- Ag3ZnAl6 [P-3m1]: r²SCAN absorption cross section per unit volume of a small sphere in water from 400 to 700 nm 6.2 μm²/μm³, absorption cross section per unit volume of a small sphere in water from 700 to 1350 nm 1.5 μm²/μm³
- La2Pt4Ga3As [P-4m2]: r²SCAN absorption cross section per unit volume of a small sphere in water from 400 to 700 nm 23 μm²/μm³, absorption cross section per unit volume of a small sphere in water from 700 to 1350 nm 5.5 μm²/μm³
- Au4GaSn [Cmc21]: r²SCAN absorption cross section per unit volume of a small sphere in water from 400 to 700 nm 14 μm²/μm³, absorption cross section per unit volume of a small sphere in water from 700 to 1350 nm 2.0 μm²/μm³
- Y3RhAu2Zn3 [P-62m]: r²SCAN absorption cross section per unit volume of a small sphere in water from 400 to 700 nm 22 μm²/μm³, absorption cross section per unit volume of a small sphere in water from 700 to 1350 nm 5.6 μm²/μm³
- ZrCuSiAs [P4/nmm]: r²SCAN absorption cross section per unit volume of a small sphere in water from 400 to 700 nm 12 μm²/μm³, absorption cross section per unit volume of a small sphere in water from 700 to 1350 nm 5.0 μm²/μm³
- SrAg2InAl [Imm2]: r²SCAN absorption cross section per unit volume of a small sphere in water from 400 to 700 nm 25 μm²/μm³, absorption cross section per unit volume of a small sphere in water from 700 to 1350 nm 4.6 μm²/μm³
- Ta4Nb4Au [I4/mmm]: r²SCAN absorption cross section per unit volume of a small sphere in water from 400 to 700 nm 13 μm²/μm³, absorption cross section per unit volume of a small sphere in water from 700 to 1350 nm 3.7 μm²/μm³
- Sc3BC3 [Cmcm]: r²SCAN absorption cross section per unit volume of a small sphere in water from 400 to 700 nm 12 μm²/μm³, absorption cross section per unit volume of a small sphere in water from 700 to 1350 nm 4.6 μm²/μm³
- SrIr2GeAs [I4mm]: r²SCAN absorption cross section per unit volume of a small sphere in water from 400 to 700 nm 18 μm²/μm³, absorption cross section per unit volume of a small sphere in water from 700 to 1350 nm 6.0 μm²/μm³
- Ta3Nb4 [I4/mmm]: r²SCAN absorption cross section per unit volume of a small sphere in water from 400 to 700 nm 15 μm²/μm³, absorption cross section per unit volume of a small sphere in water from 700 to 1350 nm 4.3 μm²/μm³
- Sc3Nb [I4/mmm]: r²SCAN absorption cross section per unit volume of a small sphere in water from 400 to 700 nm 18 μm²/μm³, absorption cross section per unit volume of a small sphere in water from 700 to 1350 nm 4.4 μm²/μm³
- MoPt3 [Pmmn]: r²SCAN absorption cross section per unit volume of a small sphere in water from 400 to 700 nm 7.3 μm²/μm³, absorption cross section per unit volume of a small sphere in water from 700 to 1350 nm 2.4 μm²/μm³